Formula, Space group, Case, Theory, Result
GaFe3Si2, P6/mmm, -, HSE06, D(E) averaged from about 0.4 eV below to about 0.4 eV above E_F 0.235 states/eV per atom; electron spin polarization in an energy window around E_F -25.28 %; largest on-site spin moment 2.370 Bohr magnetons
Au4MgSr2Ge3, P-4m2, "V(Au)^{0} (site 3 of 3), 30-atom cell", PBEsol, D(E) averaged from about 0.4 eV below to about 0.4 eV above E_F 0.430 states/eV per atom
Sn2Ca4N, I4_1/amd, "P(N), 1 in 4", r2SCAN+SOC, D(E) averaged from about 0.4 eV below to about 0.4 eV above E_F 0.460 states/eV per atom
TiNi, Pnma, -, BEEF-vdW, D(E) averaged from about 0.4 eV below to about 0.4 eV above E_F 1.043 states/eV per atom
MgMo2S4, Fd-3m, -, LDA, D(E) averaged from about 0.4 eV below to about 0.4 eV above E_F 1.039 states/eV per atom
Ag4Mg2LaSr5, I4/mmm, -, HSE06, D(E) averaged from about 0.4 eV below to about 0.4 eV above E_F 0.712 states/eV per atom
Cu3W, Pmmn, on the lattice of TiCu3, PBEsol, D(E) averaged from about 0.4 eV below to about 0.4 eV above E_F 0.757 states/eV per atom
Au3Pd9La6Si2Sb10, C222, close pair, PBEsol, D(E) averaged from about 0.4 eV below to about 0.4 eV above E_F 0.356 states/eV per atom
Sb2AsTe, C2/m, +1.5% shear strain between [010] and [100], LDA, D(E) averaged from about 0.4 eV below to about 0.4 eV above E_F 0.578 states/eV per atom
Ag6InSn, Cmmm, 1 + 1 superlattice, r²SCAN, D(E) averaged from about 0.4 eV below to about 0.4 eV above E_F 0.260 states/eV per atom
Al6Rh2CoRu3, Cmmm, -, HISS, D(E) averaged from about 0.4 eV below to about 0.4 eV above E_F 0.238 states/eV per atom
InCuTb2C, P4/mmm, -, PBEsol, D(E) averaged from about 0.4 eV below to about 0.4 eV above E_F 2.990 states/eV per atom; electron spin polarization in an energy window around E_F -77.06 %; largest on-site spin moment 5.918 Bohr magnetons